| formula | space group | functional | remark | result |
|---|---|---|---|---|
| MgIr2CoC | P4/mmm, tetragonal | HSE03 | doubtful; another spin order may be lower | total spin moment 1.84 μB per formula unit |
| spinel Lu2MnSe4 | - | r2SCAN+rVV10 | - | total magnetic moment 0.00 μB per formula unit |
| CaMnSiCO6 | R3, rhombohedral | r²SCAN | another spin order may be lower | total spin moment 5.0 μB per formula unit |
| BaGdO2 | R-3m | PBEsol+SOC | other calculations of this phase find no net moment | net magnetic moment 6.81 μB per formula unit |
| MoRu4Co | P-6m2, hexagonal | GGA-PBEsol | another spin order may be lower | total spin moment 1.20 μB/formula unit |
| Na2LiMnAs2 | Ibam, orthorhombic | r²SCAN | - | net moment 4.00 μB per formula unit |
| K2VF5 | Immm, orthorhombic | r2SCAN+U | - | net moment per formula unit 0.00 μB |
| PdPtSi2 | Pmn2_1, orthorhombic | r²SCAN | - | total magnetic moment per formula unit 0.00 μB |
| Rb2Zn3TeS3 | P2_1/c, monoclinic | HSEsol | - | total spin moment 0.00 μB/formula unit |
| CaMn2Sb2 | P2_1/m, monoclinic | MS0 | another spin order may be lower | net moment per formula unit 5.39 μB |
| PtTeO4 | P4_2/m, tetragonal | r²SCAN | - | total magnetic moment 0.00 μB per formula unit |
| CsVMoCl6 | P3m1 | r2SCAN+U | - | net magnetic moment per formula unit 0.00 μB |